Calculated properties

| Formula | Symmetry | Functional | Shear modulus (Hill average) [GPa] | Young's modulus (Hill average) [GPa] | Highest zone-centre vibration of the computed cell [cm⁻¹] | Poisson's ratio (Hill average) | Longitudinal speed of sound in a polycrystal [km/s] | Transverse speed of sound in a polycrystal [km/s] |
|---|---|---|---|---|---|---|---|---|
| chromium tungsten osmium sulfide (Cr₃W₃Os₂S₈) | P1 | MACE-MPA-0 (machine-learned potential) | 45.36 | 119.6 | 357.4 | 0.319 | 4.265 | 2.200 |